Calculated properties

Nb2PtAu (P4/mmm) | PBEsol+DMFT | linear specific heat coefficient γ: 6.860 mJ/(mol K²)
Pu$_2$Hf$_2$O$_5$S$_2$ (I4/mmm) | r²SCAN | E_above_hull: 9 meV atom⁻¹ | cohesive energy: 6.84 eV per atom | DOS at E$_F$: 0.06 per eV per atom | γ$_{band}$: 1.6 mJ/(mol K²) | density ρ: 8.77 g/cm³ | formation energy with SOC: -3.238 eV per atom
La$_2$Cu$_2$AsO$_2$S (P4mm) | r²SCAN | E_above_hull: 77 meV atom⁻¹ | cohesive energy: 5.48 eV per atom | DOS at E$_F$: 0.20 per eV per atom | γ$_{band}$: 3.68 mJ/(mol K²) | density ρ: 6.41 g/cm³
a-Hf$_{24.6}$La$_{13.9}$O$_{44.3}$N$_{17.2}$ | r2SCAN+rVV10 (remark: a learned potential made the glass) | vibrational contribution to the entropy at 300 K: 2.79 k_B per atom | vibrational zero-point energy: 60.5 meV atom⁻¹
MgPdAu$_2$ (P4/mmm) | r²SCAN | E_above_hull: 0.0 meV atom⁻¹ | cohesive energy: 3.70 eV per atom | DOS at E$_F$: 0.19 per eV per atom | γ$_{band}$: 1.76 mJ/(mol K²) | density ρ: 13.31 g/cm³ | formation energy with SOC: -0.548 eV per atom
Al4C2SSe (I-4) | GGA-PBEsol | lowest zone-centre optic mode frequency (negative when imaginary): 157.3 cm-1 | average ε$_∞$: 7.085 | isotropically averaged linear thermal expansion coefficient (TEC) at 300 K: 4.676 ppm/K | mode-averaged Grüneisen parameter at T = 300 K: 0.789 | heat capacity at 300 K under constant pressure: 151.04 J/(mol K) | third-law entropy at 298.15 K: 144.32 J/(mol K)
Sr$_2$Pd$_3$ (Immm) | r²SCAN | E_above_hull: 20 meV atom⁻¹ | cohesive energy: 3.80 eV per atom | DOS at E$_F$: 0.32 per eV per atom | γ$_{band}$: 3.75 mJ/(mol K²) | density ρ: 7.04 g/cm³
MgPtSn2 (P21/m) | r²SCAN | E_above_hull: 138 meV atom⁻¹ | cohesive energy: 3.89 eV per atom | DOS at E$_F$: 0.29 per eV per atom | γ$_{band}$: 2.76 mJ/(mol K²) | density ρ: 8.86 g/cm³ | formation energy with SOC: -0.393 eV per atom
LiInF$_4$ (Pbcn) | r²SCAN | vibrational entropy at 50 K: 9.0 J/(mol K) | vibrational entropy at 100 K: 34.8 J/(mol K) | vibrational entropy at 200 K: 90.6 J/(mol K) | vibrational entropy at 298 K: 136.8 J/(mol K) | vibrational entropy at 600 K: 231.6 J/(mol K) | vibrational entropy at 1000 K: 305.4 J/(mol K)
SrRh$_4$P$_3$ (P4/mmm) | PBEsol+DMFT | linear specific heat coefficient γ: 6.320 mJ/(mol K²)
NaCoF3 (Pnma) | r2SCAN+U | vibrational entropy at 50 K: 8.5 J/(mol K) | vibrational entropy at 100 K: 34.0 J/(mol K) | vibrational entropy at 200 K: 87.0 J/(mol K) | vibrational entropy at 298 K: 128.0 J/(mol K) | vibrational entropy at 600 K: 209.5 J/(mol K) | vibrational entropy at 1000 K: 271.5 J/(mol K)
delafossite CuScO2 (R-3m) | r2SCAN, harmonic | upper-to-lower edge frequency ratio of the lowest phonon band gap (r2SCAN, 1 if no gap): 1.09 | ZPVE (r²SCAN): 62.3 meV atom⁻¹ | harmonic vibrational entropy at 298 K from r2SCAN: 86.8 J/(mol K)
cupric tungstate (CuWO4) (P-1) | r²SCAN | molar heat capacity at constant volume at 50 K: 19.2 J/(mol K) | molar heat capacity at constant volume at 100 K: 48.0 J/(mol K) | molar heat capacity at constant volume at 200 K: 88.2 J/(mol K) | molar heat capacity at constant volume at 298 K: 110.4 J/(mol K) | molar heat capacity at constant volume at 600 K: 136.2 J/(mol K) | molar heat capacity at constant volume at 1000 K: 144.6 J/(mol K)
chromium diphosphide (CrP2), (100) thin film, around 7 Å in thickness | PBEsol+DMFT | linear specific heat coefficient γ: 4.947 mJ/(mol K²)
C$_6$H$_{10}$CdCl$_4$N$_2$ (P2$_1$/c) | r2SCAN+rVV10 | molar heat capacity at constant volume at 50 K: 76 J/(mol K) | molar heat capacity at constant volume at 100 K: 140 J/(mol K) | molar heat capacity at constant volume at 200 K: 212 J/(mol K) | molar heat capacity at constant volume at 298 K: 258 J/(mol K) | molar heat capacity at constant volume at 600 K: 370 J/(mol K) | molar heat capacity at constant volume at 1000 K: 453 J/(mol K)
gallium sesquitelluride (Ga2Te3) (Cc) | GGA-PBEsol | lowest zone-centre optic mode frequency (negative when imaginary): 34.06 cm-1 | isotropically averaged linear thermal expansion coefficient (TEC) at 300 K: 10.61 ppm/K | mode-averaged Grüneisen parameter at T = 300 K: 0.657 | heat capacity at 300 K under constant pressure: 121.05 J/(mol K) | third-law entropy at 298.15 K: 217.60 J/(mol K); vs experiment: Ga2Te3 (F-43m): linear thermal expansion coefficient 8.3 10⁻⁶/K (300 K), heat capacity 129.58 J/(mol K) (298 K), standard entropy 222.59 J/(mol K) (298 K)
KAl$_2$Br$_7$ (P2$_1$/c) | r2SCAN+rVV10 | vibrational entropy at 50 K: 107 J/(mol K) | vibrational entropy at 100 K: 215 J/(mol K) | vibrational entropy at 200 K: 354 J/(mol K) | vibrational entropy at 298 K: 444 J/(mol K) | vibrational entropy at 600 K: 612 J/(mol K) | vibrational entropy at 1000 K: 738 J/(mol K)
ordered Rb$_{0.25}$Na$_{0.75}$Li$_3$SiO$_4$ (I4/m) | r2SCAN, quasi-harmonic to first order, at constant pressure, with the electrons' part, if any | C$_p$(300 K) from r2SCAN: 162.0 J/(mol K)
gamma-tantalum oxide nitride (TaON) | r2SCAN, quasi-harmonic to first order, at constant pressure, with the electrons' part, if any | C$_p$(300 K) from r2SCAN: 55.8 J/(mol K)
ordered In$_{0.5}$Ga$_{1.5}$O$_3$ (Cm) | r²SCAN | vibrational entropy at 50 K: 6.5 J/(mol K) | vibrational entropy at 100 K: 24.5 J/(mol K) | vibrational entropy at 200 K: 63.5 J/(mol K) | vibrational entropy at 298 K: 97.5 J/(mol K) | vibrational entropy at 600 K: 171.5 J/(mol K) | vibrational entropy at 1000 K: 232.0 J/(mol K)
Ra$_4$YbMn$_3$O$_{12}$ (R-3m) | r2SCAN+U | E_above_hull: 0.0 meV atom⁻¹ | DOS at E$_F$: 0.20 per eV per atom | γ$_{band}$: 9.2 mJ/(mol K²) | density ρ: 8.36 g/cm³ | formation energy with SOC: -2.616 eV per atom
VSbF2 (C2/m) | r2SCAN+U+rVV10 | E_above_hull: 294 meV atom⁻¹ | DOS at E$_F$: 0.22 per eV per atom | γ$_{band}$: 2.08 mJ/(mol K²) | density ρ: 4.75 g/cm³ | formation energy with SOC: -1.955 eV per atom
YAl2Si2 (P-3m1) | r²SCAN | molar heat capacity at constant volume at 50 K: 19.0 J/(mol K) | molar heat capacity at constant volume at 100 K: 55.5 J/(mol K) | molar heat capacity at constant volume at 200 K: 95.5 J/(mol K) | molar heat capacity at constant volume at 298 K: 109.5 J/(mol K) | molar heat capacity at constant volume at 600 K: 120.5 J/(mol K) | molar heat capacity at constant volume at 1000 K: 123.0 J/(mol K)
YCu$_3$V$_4$O$_{12}$ (C2/m) | r2SCAN+U | vibrational entropy at 50 K: 14 J/(mol K) | vibrational entropy at 100 K: 74 J/(mol K) | vibrational entropy at 200 K: 226 J/(mol K) | vibrational entropy at 298 K: 366 J/(mol K) | vibrational entropy at 600 K: 670 J/(mol K) | vibrational entropy at 1000 K: 916 J/(mol K)